{"compound": "SrAl3B", "space_group": "Amm2, no. 38", "method": "r2SCAN", "volume of the unit cell (Z = 12) [Å³]": 1174}
{"compound": "LaBiIrO6", "space_group": "P3", "method": "r2SCAN", "volume of the unit cell (9 atoms) [Å³]": 118.5}
{"compound": "Hf4RuAg3", "space_group": "P4/mmm, no. 123", "method": "PBEsol", "volume of the unit cell (Z = 1) [Å³]": 146.6}
{"compound": "BaPb2P2", "space_group": "R3m, no. 160", "method": "r2SCAN", "volume of the unit cell (hexagonal axes, Z = 3) [Å³]": 466.5, "volume per atom [Å³]": 31.10}
{"compound": "PbGe5", "space_group": "P3m1, no. 156", "method": "PBEsol", "volume of the unit cell [Å³]": 154.0, "number of formula units Z": 1}
{"compound": "YZr2Sn", "space_group": "Cmcm, no. 63", "method": "r2SCAN", "volume of the unit cell [Å³]": 389.4, "number of formula units Z": 4, "volume per atom [Å³]": 24.34}
{"compound": "TiRuCoGa", "space_group": "F-43m, no. 216", "method": "SevenNet-0 (machine-learned potential)", "volume of the unit cell [Å³]": 215.3, "number of atoms in the cell": 16}
{"compound": "ordered Ti2In0.5Ga0.5", "space_group": "C2/m, no. 12", "method": "r2SCAN", "volume of the unit cell [Å³]": 207.3, "number of atoms in the cell": 12}
{"compound": "KAu", "space_group": "Fm-3m, no. 225", "method": "PBEsol", "volume of the unit cell (Z = 4) [Å³]": 287.8}
{"compound": "In2S3", "space_group": "C2/m", "method": "PBEsol", "volume of the unit cell [Å³]": 455.7, "number of atoms in the cell": 20}
{"compound": "MnFe(PO4)2", "space_group": "Pmc2_1, no. 26", "method": "r²SCAN+U", "volume of the unit cell [Å³]": 273.8, "number of formula units Z": 2}
{"compound": "Pt5Ge", "space_group": "C2/m, no. 12", "method": "PBEsol", "volume of the unit cell [Å³]": 361.3, "number of formula units Z": 4, "volume per atom [Å³]": 15.05}
{"compound": "Ga2AlSb3", "space_group": "I-4m2, no. 119", "method": "PBEsol", "volume of the unit cell (Z = 2) [Å³]": 346.1}
{"compound": "alpha-ZrI2", "space_group": "P2_1/m, no. 11", "method": "r²SCAN+rVV10", "volume of the unit cell (Z = 4) [Å³]": 385.9, "volume per atom [Å³]": 32.16}
{"compound": "WFe5Al2", "space_group": "I4/mmm", "method": "r2SCAN", "volume of the unit cell (Z = 2) [Å³]": 202.4, "volume per atom [Å³]": 12.65}
{"compound": "CaTiO2Se", "space_group": "Amm2, no. 38", "method": "CHGNet 0.3.0 (machine-learned potential)", "volume of the unit cell (10 atoms) [Å³]": 168.7}